Calculated properties

TiNiB3 [Cmcm] | r2SCAN | R(450 nm) 49 % | R(550 nm) 55 % | R(633 nm) 54 % | R(650 nm) 55 %
CoSr2O2Cl2 [I4/mmm, no. 139] | r²SCAN+U | r.m.s. amplitude of thermal vibration of Cl along the c-axis at T = 298 K 0.105 Å | root-mean-square displacement of chlorine perpendicular to the c axis at 298 K 0.107 Å
In2PdCo [P4/mmm, no. 123] | r2SCAN | average volume per atom 16.4 Å^3/atom
Li3RaP2 [C2/m] | r2SCAN | E_hull 5 meV/atom | cohesive energy of the solid 3.05 eV atom⁻¹ | mass density 4.16 g/cc | heat of formation with spin-orbit effects included -0.894 eV atom⁻¹
Sn7Si5 [Pm, no. 6] | r2SCAN | calculated maximum bandgap in the neighbourhood of the Fermi energy 0.257 eV | calculated HOMO-LUMO gap 0.257 eV
CrRbS2 [R3m, no. 160], ε_biax = +2% in the (10-10) plane | PBEsol | total magnetic moment per atom 0.75 μB per atom
ZnPd2Ni [I4/mmm, no. 139], (100) face | r2SCAN | E_vac − EF 4.55 eV
WC-type MoN | r2SCAN | enthalpy of formation -0.41 eV atom⁻¹; vs observed: MoN (phase not stated): formation enthalpy = -17 kcal/mol
TiSi2/Si(111) Schottky junction, with Cl segregation | r²SCAN with HSE06 band edges (remark: this method failed its lab check) | n-type barrier height 0.37 eV | p-type barrier height 0.75 eV
NpBa2Se2S2 [I4/mmm, no. 139] | r²SCAN+rVV10 | total magnetic moment per atom 0.00 μB per atom
TaSrO2N [Pmc2_1, no. 26] | r2SCAN | E_hull 0.0 meV/atom | cohesive energy of the solid 6.72 eV atom⁻¹ | mass density 7.89 g/cc | heat of formation with spin-orbit effects included -2.675 eV atom⁻¹
Al3Pd2Y [P6/mmm, no. 191], +3% (10-10) biaxial strain, out-of-plane dimension fixed | HSE06 (remark: without LO-TO splitting) | ω_max(Γ) 405 cm⁻¹